compound & space group & method & result \\
\hline
SrMg$_{2}$Bi$_{2}$ & I4/mmm & r2SCAN+rVV10 & field gradient Vzz (Sr) 0.72 ×10²¹ V/m²; field gradient's asymmetry (Sr) 0.00; quadrupole coupling size (Sr) 5.32 MHz; highest NQR line (Sr) 0.887 MHz; field gradient Vzz (Mg) 0.34 ×10²¹ V/m²; field gradient's asymmetry (Mg) 0.00 \\
C12H12AlCl2N & P2_1 & r2SCAN+rVV10 & field gradient Vzz (N) -7.16 ×10²¹ V/m²; field gradient's asymmetry (N) 0.04; quadrupole coupling size (N) 3.54 MHz; highest NQR line (N) 2.69 MHz; field gradient Vzz (Al) -4.26 ×10²¹ V/m²; field gradient's asymmetry (Al) 0.34 \\
Bi$_{2}$Cu$_{2}$ScO$_{4}$Te$_{2}$ & I4/mmm & r2SCAN+rVV10 & field gradient Vzz (Bi) -27.2 ×10²¹ V/m²; field gradient's asymmetry (Bi) 0.00; quadrupole coupling size (Bi) 277 MHz; highest NQR line (Bi) 46.2 MHz; field gradient Vzz (Cu) 0.51 ×10²¹ V/m²; field gradient's asymmetry (Cu) 0.00 \\
Ba2ZnNbO6 & Fm-3m & DFT-r2SCAN & field gradient Vzz (Ba) 0.00 ×10²¹ V/m²; field gradient Vzz (Zn) 0.00 ×10²¹ V/m²; field gradient Vzz (Nb) 0.00 ×10²¹ V/m²; field gradient Vzz (O) 4.40 ×10²¹ V/m²; field gradient's asymmetry (O) 0.00; quadrupole coupling size (O) 2.73 MHz \\
Rh$_{2}$MnSi & P4/mmm & DFT-r2SCAN & field gradient Vzz (Rh) -3.89 ×10²¹ V/m²; field gradient's asymmetry (Rh) 0.27; field gradient Vzz (Mn) -2.93 ×10²¹ V/m²; field gradient's asymmetry (Mn) 0.00; quadrupole coupling size (Mn) 23.4 MHz; highest NQR line (Mn) 7.02 MHz \\
SrCuZnGe$_{2}$ & I$\bar{4}$m2 & DFT-r2SCAN & field gradient Vzz (Ge) 6.34 ×10²¹ V/m²; field gradient's asymmetry (Ge) 0.25; quadrupole coupling size (Ge) 30.1 MHz; highest NQR line (Ge) 4.98 MHz \\
ordered AgInTe$_{0.5}$S$_{1.5}$ & C2 & r2SCAN+rVV10 & field gradient Vzz (Te) -27.9 ×10²¹ V/m²; field gradient's asymmetry (Te) 0.61 \\
MoRhIr$_{6}$ & P$\bar{6}$m2 & DFT-r2SCAN & field gradient Vzz (Mo) -1.52 ×10²¹ V/m²; field gradient's asymmetry (Mo) 0.00; quadrupole coupling size (Mo) 0.806 MHz; highest NQR line (Mo) 0.242 MHz \\